Simulation summary

## amorphous HfSiO4 with a crystalline Mo3HfN4 overlayer, interfacial oxygen 2 nm⁻²
r2SCAN with HSE06 band edges results
remark: a learned potential made the glass; doubtful
p-type Schottky barrier height: 3.918 eV

## K2Tl2S3 [#12]
r2SCAN+rVV10 results
conduction-band effective mass at 15° from the normal to the (001) plane: 0.44 m_e
conduction-band effective mass along b: 0.66 m_e
effective mass of electrons at an angle of 15° to the crystallographic a axis: 1.8 m_e